{"formula": "tilasite (CaMgAsO4F)", "case": "oxygen vacancy, at (0.18, 0.44, 0.92), Wyckoff 8f, defect E_form minimized over allowed chemical potentials", "xc": "r2SCAN with HSE06 band edges", "remark": "further charges may be stable", "defect formation energy of the +2 charge state for EF at the valence band edge [eV]": -4.70, "defect formation energy of the +1 charge state for EF at the valence band edge [eV]": -1.56, "defect formation energy of the 0 charge state for EF at the valence band edge [eV]": 0.67}
{"formula": "HfS2", "sg": "P63/mmc", "case": "interstitial Hf, in the growth that favours it most", "xc": "r2SCAN+rVV10 with HSE06 band edges", "remark": "further charges may be stable", "defect formation energy of the +4 charge state for EF at the valence band edge [eV]": -6.71}
{"formula": "Ti2CaO5", "sg": "Pbam", "case": "substitutional nickel on the titanium site, Wyck. 4h, x/a = 0.12, y/b = 0.64, z/c = 0.5, allowed chemical potentials that minimize the defect's E_f", "xc": "r2SCAN with HSE06 band edges", "remark": "further charges may be stable", "defect formation energy of the -3 charge state for EF at the valence band edge [eV]": 10.38}
{"formula": "Hf3Ni4Bi4", "sg": "I-42m", "case": "Te on Bi's site, site 4c at 0 0.5 0, in the growth that favours it most", "xc": "r2SCAN with HSE06 band edges", "remark": "further charges may be stable", "defect formation energy of the +1 charge state for EF at the valence band edge [eV]": -0.02, "defect formation energy of the 0 charge state for EF at the valence band edge [eV]": 0.53}
{"formula": "zinc blende indium arsenide", "case": "substitutional bromine on the arsenic site, Δμ at the growth limit of lowest defect ΔHf", "xc": "r2SCAN+rVV10 with HSE06 band edges", "defect formation energy of the +2 charge state for EF at the valence band edge [eV]": -0.01, "defect formation energy of the +1 charge state for EF at the valence band edge [eV]": 0.41, "defect formation energy of the 0 charge state for EF at the valence band edge [eV]": 0.83}
{"formula": "Sc6TeO12", "sg": "R-3", "case": "antisite scandium on the tellurium sublattice, Δμ at the growth limit of lowest defect ΔHf", "xc": "r2SCAN with HSE06 band edges", "defect formation energy of the 0 charge state for EF at the valence band edge [eV]": 5.63, "defect formation energy of the -2 charge state for EF at the valence band edge [eV]": 8.29, "defect formation energy of the -3 charge state for EF at the valence band edge [eV]": 9.78}
{"formula": "Ge5Si11", "sg": "P1", "case": "C on Ge's site, site 1a at 0 0 0, in the growth that favours it most", "xc": "r2SCAN with HSE06 band edges", "defect formation energy of the 0 charge state for EF at the valence band edge [eV]": 2.29}
{"formula": "RbIn5S8", "sg": "C2/m", "case": "In vacancy, site 4i at 0.15 0 0.42, in the growth that favours it most", "xc": "r2SCAN with HSE06 band edges", "remark": "further charges may be stable", "defect formation energy of the +3 charge state for EF at the valence band edge [eV]": -1.28, "defect formation energy of the +2 charge state for EF at the valence band edge [eV]": -0.38, "defect formation energy of the +1 charge state for EF at the valence band edge [eV]": 0.34, "defect formation energy of the 0 charge state for EF at the valence band edge [eV]": 2.32, "defect formation energy of the -1 charge state for EF at the valence band edge [eV]": 3.29, "defect formation energy of the -3 charge state for EF at the valence band edge [eV]": 6.10}
{"formula": "MgAl2S4", "sg": "R-3m", "case": "Si on Al's site, in the growth that favours it most", "xc": "r2SCAN+rVV10 with HSE06 band edges", "defect formation energy of the +1 charge state for EF at the valence band edge [eV]": -0.15, "defect formation energy of the 0 charge state for EF at the valence band edge [eV]": 1.87, "defect formation energy of the -1 charge state for EF at the valence band edge [eV]": 3.54}
{"formula": "AgPO3 (silver metaphosphate)", "sg": "P2_1/c", "case": "substitutional cadmium on the silver site, Δμ at the growth limit of lowest defect ΔHf", "xc": "r2SCAN with HSE06 band edges", "defect formation energy of the -1 charge state for EF at the valence band edge [eV]": 5.89}
{"formula": "ZnCd4Se5", "sg": "R3m", "case": "selenium vacancy, Wyckoff site 3a, (x, y, z) = (0, 0, 0.45), atomic chemical potentials minimizing the defect formation energy", "xc": "r2SCAN+rVV10 with HSE06 band edges", "remark": "further charges may be stable", "defect formation energy of the +2 charge state for EF at the valence band edge [eV]": -0.41, "defect formation energy of the +1 charge state for EF at the valence band edge [eV]": 1.07, "defect formation energy of the 0 charge state for EF at the valence band edge [eV]": 1.79}
{"formula": "CdMg5O6", "sg": "C2/m", "case": "substitutional cobalt on the magnesium site, Wyckoff site 2a, (x, y, z) = (0, 0, 0), atomic chemical potentials minimizing the defect formation energy", "xc": "r2SCAN with HSE06 band edges", "defect formation energy of the +2 charge state for EF at the valence band edge [eV]": -2.23, "defect formation energy of the +1 charge state for EF at the valence band edge [eV]": -1.58, "defect formation energy of the -1 charge state for EF at the valence band edge [eV]": 4.49}
{"formula": "MgCdTe2", "sg": "Pmc21", "case": "Cd on Mg's site, in the growth that favours it most", "xc": "r2SCAN+rVV10 with HSE06 band edges", "defect formation energy of the +2 charge state for EF at the valence band edge [eV]": 0.76, "defect formation energy of the 0 charge state for EF at the valence band edge [eV]": 0.01, "defect formation energy of the -1 charge state for EF at the valence band edge [eV]": 3.22}
{"formula": "SrGa2O4 (strontium gallate)", "sg": "P2_1/c", "case": "substitutional lanthanum on the strontium site, 4e (0.2, 0.15, 0.2), under optimal growth conditions for forming this defect", "xc": "r2SCAN with HSE06 band edges", "defect formation energy of the +1 charge state for EF at the valence band edge [eV]": -3.16, "defect formation energy of the 0 charge state for EF at the valence band edge [eV]": 1.33}
{"formula": "CuInZrSe3", "sg": "Cmcm", "case": "F on Se's site, site 8f at 0 0.37 0.05, in the growth that favours it most", "xc": "r2SCAN with HSE06 band edges", "defect formation energy of the +1 charge state for EF at the valence band edge [eV]": 0.62, "defect formation energy of the 0 charge state for EF at the valence band edge [eV]": 1.41}
{"formula": "ErPrH2Cl4", "sg": "P-6m2", "case": "interstitial chlorine, equilibrated with the crystal's decomposition phases", "xc": "r2SCAN+rVV10 with HSE06 band edges", "defect formation energy of the +1 charge state for EF at the valence band edge [eV]": 1.11, "defect formation energy of the -1 charge state for EF at the valence band edge [eV]": 6.18}
{"formula": "half-Heusler GaPtTa", "case": "hydrogen interstitial, Δμ at the growth limit of lowest defect ΔHf", "xc": "r2SCAN with HSE06 band edges", "defect formation energy of the +1 charge state for EF at the valence band edge [eV]": 0.72, "defect formation energy of the 0 charge state for EF at the valence band edge [eV]": 2.19, "defect formation energy of the -1 charge state for EF at the valence band edge [eV]": 3.08}
{"formula": "Ga2Na8O7", "sg": "P2_1/c", "case": "sodium vacancy, 4e (0.16, 0.5, 0.48), under optimal growth conditions for forming this defect", "xc": "r2SCAN with HSE06 band edges", "remark": "further charges may be stable", "defect formation energy of the +1 charge state for EF at the valence band edge [eV]": 1.71, "defect formation energy of the 0 charge state for EF at the valence band edge [eV]": 0.92, "defect formation energy of the -1 charge state for EF at the valence band edge [eV]": 2.57}
{"formula": "Hg4MgS5", "sg": "I-4m2", "case": "sulfur vacancy, Wyckoff position 2c at (0, 0.5, 0.25), growth conditions giving the defect its lowest formation energy", "xc": "r2SCAN+rVV10 with HSE06 band edges", "remark": "further charges may be stable", "defect formation energy of the +2 charge state for EF at the valence band edge [eV]": -0.60, "defect formation energy of the 0 charge state for EF at the valence band edge [eV]": 0.82}
{"formula": "Ga2AuCuO4", "sg": "P-6m2", "case": "gallium vacancy, Δμ at the growth limit of lowest defect ΔHf", "xc": "r2SCAN with HSE06 band edges", "defect formation energy of the 0 charge state for EF at the valence band edge [eV]": 3.51, "defect formation energy of the -1 charge state for EF at the valence band edge [eV]": 3.57, "defect formation energy of the -2 charge state for EF at the valence band edge [eV]": 3.80, "defect formation energy of the -3 charge state for EF at the valence band edge [eV]": 4.40}
{"formula": "Ta3SBr7", "sg": "Cm", "case": "substitutional fluorine on the bromine site, 4b site (0.18, 0.25, 0.27), under growth conditions most favorable to the defect", "xc": "r2SCAN+rVV10 with HSE06 band edges", "defect formation energy of the +1 charge state for EF at the valence band edge [eV]": 0.35, "defect formation energy of the 0 charge state for EF at the valence band edge [eV]": 0.54}
{"formula": "In4AsP3", "sg": "P-43m", "case": "C on P's site, in the growth that favours it most", "xc": "r2SCAN+rVV10 with HSE06 band edges", "defect formation energy of the 0 charge state for EF at the valence band edge [eV]": 2.97, "defect formation energy of the -1 charge state for EF at the valence band edge [eV]": 3.01}
{"formula": "TaMg2N3", "sg": "C2/m", "case": "substitutional titanium on the tantalum site, Δμ at the growth limit of lowest defect ΔHf", "xc": "r2SCAN with HSE06 band edges", "defect formation energy of the 0 charge state for EF at the valence band edge [eV]": 1.40, "defect formation energy of the -1 charge state for EF at the valence band edge [eV]": 1.41}
{"formula": "BiSiTe3", "sg": "P-31m", "case": "substitutional iodine on the tellurium site, Δμ at the growth limit of lowest defect ΔHf", "xc": "r2SCAN+rVV10 with HSE06 band edges", "defect formation energy of the +1 charge state for EF at the valence band edge [eV]": 0.56, "defect formation energy of the -1 charge state for EF at the valence band edge [eV]": 2.49}